With PBEsol, we obtain for CsMnP (P4/nmm) a cell volume (6 atoms) of 175.5 Å³.

Calculations on CsCl-type lead monotelluride with r²SCAN yield a cell volume of 63.44 Å³, a number of formula units Z of 1 and a volume per atom of 31.72 Å³.

Calculations on Ba2CoLiN (P4/mmm) with r²SCAN yield a cell volume (Z = 1) of 121.3 Å³.

With r²SCAN, we obtain for Ag<sub>2</sub>GeSbS<sub>4</sub> (Pmn2<sub>1</sub>) a cell volume (Z = 2) of 380.5 Å³.

With r²SCAN, we obtain for MnRhPtGa (Pmmm) a cell volume (Z = 1) of 56.96 Å³ and a volume per atom of 14.24 Å³.

With r2SCAN+rVV10, we obtain for cubic CaAuBi a cell volume of 323.8 Å³ and a number of atoms in the cell of 12.

Calculations on AgCuAl (P3m1) with EAM (force field) yield a cell volume of 46.09 Å³ and a number of formula units Z of 1.

Calculations on kesterite Cu2CdGeSe4 (I-4) with r²SCAN yield a cell volume (Z = 2) of 370.9 Å³ and a volume per atom of 23.18 Å³.

Calculations on Rb<sub>2</sub>CaP<sub>4</sub>O<sub>12</sub> (I-4) with r²SCAN yield a cell volume (Z = 2) of 566.6 Å³ and a volume per atom of 14.91 Å³.

With r2SCAN+U, we obtain for diiron trioxide (C2) a cell volume (Z = 16) of 880.0 Å³.

Calculations on zinc-blende Si<sub>0.5</sub>Ge<sub>0.5</sub> (F-43m) with PET-OMat-S (machine-learned potential) yield a cell volume (8 atoms) of 175.6 Å³ and a volume per atom of 21.95 Å³.

With HSE06, we obtain for dimanganese phosphide (P4/nmm) (remark: not the ground state; doubtful) a cell volume of 98.21 Å³ and a number of formula units Z of 2.

With LDA, we obtain for YB<sub>2</sub>C<sub>2</sub> (I4/mcm) a cell volume of 195.2 Å³ and a number of formula units Z of 4.

With r2SCAN+rVV10, we obtain for gray tin (elemental tin) a cell volume (8 atoms) of 278.8 Å³ and a volume per atom of 34.85 Å³.

With r2SCAN+D3(BJ), we obtain for Ga6Te3SeS2 (Cm) a cell volume (Z = 2) of 655.0 Å³ and a volume per atom of 27.29 Å³.

With SevenNet-l3i5 (machine-learned potential), we obtain for Si<sub>4</sub>Ge<sub>3</sub>C (P-43m) a cell volume (Z = 1) of 149.8 Å³ and a volume per atom of 18.73 Å³.

Calculations on BaMgF<sub>2</sub>Cl<sub>2</sub> (R-3m) with PET-MAD-S 1.6 (machine-learned potential) yield a cell volume (hexagonal axes) of 401.0 Å³ and a number of formula units Z of 3.

With PBEsol, we obtain for CdZnO<sub>2</sub> (P3m1) a cell volume of 165.7 Å³, a number of formula units Z of 3 and a volume per atom of 13.81 Å³.

With r²SCAN, we obtain for LaCeOs<sub>4</sub> (R-3m) a cell volume (hexagonal axes, Z = 6) of 672.8 Å³.

Calculations on Sb<sub>2</sub>S (P2<sub>1</sub>/m) with r2SCAN+rVV10 yield a cell volume of 190.7 Å³ and a number of formula units Z of 2.

Calculations on LiReO2F4 (P-421m) with r2SCAN+rVV10 yield a cell volume of 189.0 Å³ and a number of atoms in the cell of 16.

With EAM (force field), we obtain for CoPt<sub>3</sub>Cu<sub>3</sub> (Imm2) a cell volume of 181.1 Å³, a number of atoms in the cell of 14 and a volume per atom of 12.94 Å³.

With PBEsol, we obtain for cesium hexachloroselenate(IV) (Fm-3m) a cell volume of 1076 Å³ and a number of formula units Z of 4.

Calculations on Ca<sub>2</sub>TaTiO<sub>6</sub> (Fm-3m) with MACE-MPA-0 (machine-learned potential) yield a cell volume (Z = 4) of 497.4 Å³ and a volume per atom of 12.44 Å³.